Computed values

With PBEsol, we obtain for CaSiP₂O₈ (C2/c, no. 15) a cell volume V of 533.8 Å³ and a number of atoms in the cell of 48. With r²SCAN, we obtain for Zr₂MnIr₂CuAl₂ (P4̄m2, no. 115) a cell volume of 121.8 Å³ and a number of atoms in the cell of 8. Calculations on NaBa3SiSb (Pmn21) with r2SCAN+rVV10 yield a cell volume of 439.0 Å³ and a number of atoms in the cell of 12. With r2SCAN+rVV10, we obtain for AgPSe3 (C2/m) a unit cell volume of 469.6 Å³, a number of formula units Z of 4 and a volume per atom of 23.48 Å³. With r²SCAN, we obtain for Ta₄Nb₃ (I4/mmm, no. 139) a unit cell volume (Z = 2) of 252.4 Å³. Calculations on sodium carbonate (C2/m, no. 12) with PBE yield a cell volume V (Z = 4) of 287.4 Å³ and a volume per atom of 11.98 Å³. With r²SCAN, we obtain for Sc₅GaN₆ (C2/m, no. 12) a unit cell volume (24 atoms) of 265.9 Å³. With MACE-MPA-0 (machine-learned potential), we obtain for FeCu₁₂In₃ (P4/mmm, no. 123) a conventional cell volume (16 atoms) of 221.5 Å³. With r²SCAN, we obtain for Zr₁₀Ga₃Bi₃ (P6̄2m, no. 189) a unit-cell volume (16 atoms) of 352.5 Å³. Calculations on Sc2ZnGeO6 (R-3) with r²SCAN yield a cell volume V (hexagonal axes) of 323.2 Å³ and a number of atoms in the cell of 30. Calculations on Sn₃PbSeS₃ (Imma, no. 74) with r²SCAN yield a volume of the conventional unit cell of 824.3 Å³ and a number of formula units Z of 4. Calculations on ScTiP₂ (P4/mmm, no. 123) with SevenNet-0 (machine-learned potential) yield a unit-cell volume (Z = 1) of 68.80 Å³.